DFT results

r²SCAN+U+rVV10 gives VCaCs2Br6 (R-3m) a ΔH_f of -1.92 eV per atom.